thortveitite-type In2Si2O7 by r2SCAN => mean linear thermal expansivity at room temperature 2.265 ppm/°C, thermodynamic Grüneisen parameter γ_th at room temperature 0.491, C_p(300 K) 186.0 J/(mol K), 298.15 K entropy 181.8 J/(mol K)
Co2Ni5 in C2/c, No. 15 by r2SCAN => energy above the ground-state hull 30 meV atom⁻¹, cohesive energy of the solid 4.66 eV/atom, electronic density of states at the Fermi level N(E_F) 1.10 per eV per atom, bare linear specific-heat coefficient γ_b 18.06 mJ/(mol K²), volumetric mass density 9.23 g cm⁻³
Co7Al in Fm-3m, No. 225, +0.75% [001] uniaxial strain by PBEsol+DMFT => Sommerfeld coefficient γ 82.96 mJ/(mol K²)
YScO2(O2) in Cm by r2SCAN => isochoric heat capacity C_V at T = 50 K 9.0 J/(mol K), isochoric heat capacity C_V at T = 100 K 38.4 J/(mol K), isochoric heat capacity C_V at T = 200 K 89.4 J/(mol K), isochoric heat capacity C_V at T = 298 K 114.0 J/(mol K), isochoric heat capacity C_V at T = 600 K 138.6 J/(mol K), isochoric heat capacity C_V at T = 1000 K 145.2 J/(mol K)
Fe2TiO5 in C2/c, No. 15 by r²SCAN+U => isochoric heat capacity C_V at T = 50 K 14.4 J/(mol K), isochoric heat capacity C_V at T = 100 K 52.0 J/(mol K), isochoric heat capacity C_V at T = 200 K 117.6 J/(mol K), isochoric heat capacity C_V at T = 298 K 151.2 J/(mol K), isochoric heat capacity C_V at T = 600 K 184.8 J/(mol K), isochoric heat capacity C_V at T = 1000 K 193.6 J/(mol K) [lab value: Fe2TiO5 (pseudobrookite, Cmcm): heat capacity 164.3 J/(mol K) (298 K)]
Sr2Au6ZnAl in C2/m, No. 12 by r2SCAN => energy above the ground-state hull 79 meV atom⁻¹, cohesive energy of the solid 3.48 eV/atom, electronic density of states at the Fermi level N(E_F) 0.36 per eV per atom, bare linear specific-heat coefficient γ_b 8.4 mJ/(mol K²), volumetric mass density 10.41 g cm⁻³, formation energy E_f calculated with spin–orbit coupling (SOC) -0.570 eV/atom
AlSb in F-43m by first-order quasi-harmonic phonons in HSE06 (with r²SCAN's k-mesh correction) => α_L (directional avg., 300 K, HSE06) 4.2 ppm/°C, HSE06 mean CLTE, 300 K to 1000 K 4.9 ppm/°C, HSE06-calculated mean Grüneisen constant at room temperature 0.55, HSE06 thermal pressure coefficient at room temperature 0.71 MPa/K, HSE06 bulk modulus (Reuss average) at room temperature 55.2 GPa, HSE06 isobaric heat capacity at room temperature 45.4 J/(mol K) [lab value: linear thermal expansion coefficient 4.2 10⁻⁶/K (sphalerite, 300 K), Grüneisen parameter 0.6 (high-temperature value, thermal expansion), bulk modulus 58.2 GPa (zincblende), heat capacity 48.4 J/(mol K) (273 K)]
YZnNiSn2 in I-4m2 by PBEsol+DMFT => Sommerfeld coefficient γ 3.165 mJ/(mol K²)
HfGa2-type TiAl2, biaxial ε_∥ = +0.75%, (001) plane by PBEsol+DMFT => Sommerfeld coefficient γ 2.607 mJ/(mol K²)
Sr2EuUO6 in P21/c, No. 14 by r2SCAN => energy above the ground-state hull 0.0 meV atom⁻¹, cohesive energy of the solid 6.22 eV/atom, electronic density of states at the Fermi level N(E_F) 1.04 per eV per atom, bare linear specific-heat coefficient γ_b 24.6 mJ/(mol K²), volumetric mass density 6.95 g cm⁻³, formation energy E_f calculated with spin–orbit coupling (SOC) -3.422 eV/atom
Hf3Ta2Ge3 in P63/mcm, No. 193 by r2SCAN => energy above the ground-state hull 15 meV atom⁻¹, cohesive energy of the solid 6.49 eV/atom, electronic density of states at the Fermi level N(E_F) 0.51 per eV per atom, bare linear specific-heat coefficient γ_b 9.68 mJ/(mol K²), volumetric mass density 12.86 g cm⁻³, formation energy E_f calculated with spin–orbit coupling (SOC) -0.671 eV/atom
Mg2Ir2Ge in C2/c, No. 15 by r2SCAN => energy above the ground-state hull 5 meV atom⁻¹, cohesive energy of the solid 4.78 eV/atom, electronic density of states at the Fermi level N(E_F) 0.15 per eV per atom, bare linear specific-heat coefficient γ_b 1.80 mJ/(mol K²), volumetric mass density 9.53 g cm⁻³, formation energy E_f calculated with spin–orbit coupling (SOC) -0.458 eV/atom